Computed values

Within hybrid DFT (HSE06), As51Se49 glass (remark: a learned potential made the glass) is found to have a calculated electronic gap not counting tail states of 2.086 eV. Ge13As7Se51.2Te28.8 glass was studied in hybrid DFT (HSE06) (remark: a learned potential made the glass), where its calculated electronic gap not counting tail states equals 1.825 eV.